With r²SCAN, we obtain for AlB2-type CrB2 (P6/mmm) a strongest Raman line of 916 cm-1.
With r²SCAN+rVV10 and r²SCAN, we obtain for defect chalcopyrite CdGa2Te4 (I-4) a strongest Raman line of 103 cm-1, a strongest Raman line percent of area of 52, a strongest Raman line efficiency of 10000 ×10⁻⁹ per cm per sr, a total Raman efficiency of 19000 ×10⁻⁹ per cm per sr and a mean electronic permittivity of 8.70.
Calculations on monoclinic Nb2O5 (#5) with r²SCAN yield a strongest Raman line of 407 cm-1, a strongest Raman line percent of area of 22, a strongest Raman line efficiency of 420 ×10⁻⁹ per cm per sr, a total Raman efficiency of 1900 ×10⁻⁹ per cm per sr and a mean electronic permittivity of 6.25.
Calculations on apatite-type V3Sr5O12F with r²SCAN yield a strongest Raman line of 876 cm-1, a strongest Raman line percent of area of 26, a strongest Raman line efficiency of 120 ×10⁻⁹ per cm per sr, a total Raman efficiency of 460 ×10⁻⁹ per cm per sr and a mean electronic permittivity of 3.21.
Calculations on monoclinic Pb2O3 (#14) with r²SCAN yield a strongest Raman line of 527 cm-1, a strongest Raman line percent of area of 33, a strongest Raman line efficiency of 3200 ×10⁻⁹ per cm per sr, a total Raman efficiency of 9900 ×10⁻⁹ per cm per sr and a mean electronic permittivity of 6.52.
With r²SCAN, we obtain for tetragonal CuNa2KO2 (#107) a strongest Raman line of 614 cm-1, a strongest Raman line percent of area of 50, a strongest Raman line efficiency of 43 ×10⁻⁹ per cm per sr, a total Raman efficiency of 86 ×10⁻⁹ per cm per sr and a mean electronic permittivity of 3.15.
With r²SCAN, we obtain for beta-NaFeO2-type SnMgN2 a strongest Raman line of 555 cm-1, a strongest Raman line percent of area of 55, a strongest Raman line efficiency of 660 ×10⁻⁹ per cm per sr, a total Raman efficiency of 1200 ×10⁻⁹ per cm per sr and a mean electronic permittivity of 5.51.
Calculations on Ag2AuPS4 (Fmm2) with r²SCAN yield a strongest Raman line of 408 cm-1, a strongest Raman line percent of area of 27, a strongest Raman line efficiency of 2900 ×10⁻⁹ per cm per sr, a total Raman efficiency of 11000 ×10⁻⁹ per cm per sr and a mean electronic permittivity of 6.89.